HSE06 run on monoclinic zirconium dioxide, complex formed by a H interstitial and Mg replacing Zr (remark: the host may rearrange around Mg_Zr–H_i(+1)) finished: transition level above valence band (+1/-1) = 1.10 eV, transition level below conduction band (+1/-1) = 4.11 eV
r2SCAN run on Zr2RuAu (P4/mmm) finished: field gradient Vzz (Zr) = 0.11 ×10²¹ V/m², field gradient's asymmetry (Zr) = 0.00, field gradient's asymmetry (Ru) = 0.00
r2SCAN run on ordered Mg0.25Zn0.75S (P-43m), -1.5% isotropic strain within the (001) plane finished: density = 3.612 g/cm³, mean distance to the nearest neighbour = 2.343 Å, shortest distance from S to its first shell of neighbours = 2.333 Å, longest distance from S to its first shell of neighbours = 2.409 Å, strain normal to the (001) plane = 1.827 %
HSE06 run on Zr2NiSi3 (P6_3/mmc) finished: elastic constant C33 = 374.4 GPa, elastic constant C44 = 94.14 GPa, Poisson's ratio (Hill average) = 0.240, longitudinal speed of sound in a polycrystal = 7.118 km/s, transverse speed of sound in a polycrystal = 4.161 km/s, elastic Debye temperature = 562.6 K
vdW-DF3-opt2 run on MgBeGe2P4 (I-4), -1.2% isotropic strain within the (001) plane finished: energy relative to the unstrained cell = 2.154 meV/atom, mean in-plane stress, positive in tension = -1.471 GPa
r2SCAN run on La3Y2Rh2 (C2/m) finished: electrons per atom (filled shells, La 5d) = 2.3, band centre from the Fermi level (filled shells, La 5d) = -1.75 eV, electrons per atom (filled shells, La 4f) = 0.2, band centre from the Fermi level (filled shells, La 4f) = -1.80 eV, electrons per atom (filled shells, Y 4d) = 1.8, band centre from the Fermi level (filled shells, Y 4d) = -1.54 eV
HSE06 run on glassy O-In-Ga-Zn (14.3 at.% In, 14.3 at.% Ga and 14.3 at.% Zn, balance O), H replacing O, averaged over sites, E_F = E_VBM, relative to H2 and O2 molecules (remark: this method failed its lab check; a learned potential made the glass) finished: formation energy (charge +1) = 0.68 eV
r2SCAN+rVV10 run on BiAl3O6 (P-31m) finished: magnetic moment = 0.0 μB per atom
r2SCAN run on NaRh(CO3)2 (R-3) finished: bulk modulus = 78 GPa
HISS run on NaAc2FeSe6 (Fm-3m) finished: computed band gap = 0.0 eV
HSE06 + spin-orbit coupling run on Ti2O(PO4)2 (P-1), free carriers (electrons) (remark: The electrons are so heavy that they may hop rather than move in bands, which the calculation assumes) finished: highest power factor over relaxation time (300 K) = 3.3 ×10¹⁰ W/(m K² s), highest power factor over relaxation time (600 K) = 5.4 ×10¹⁰ W/(m K² s), highest power factor over relaxation time (900 K) = 6.1 ×10¹⁰ W/(m K² s)
r2SCAN with HSE06 band edges run on CuMg2AlSe4 (I-42m), N replacing Se (remark: further charges may be stable) finished: zero phonon line (electron capture at charge 0) = 1.97 eV, relaxation energy (electron capture at charge 0) = 0.27 eV, mean phonon energy (electron capture at charge 0) = 50 meV, classical barrier to nonradiative capture (electron capture at charge 0) = 2.74 eV, emission peak if radiative (electron capture at charge 0) = 1.71 eV, emission width at 300 K (electron capture at charge 0) = 0.31 eV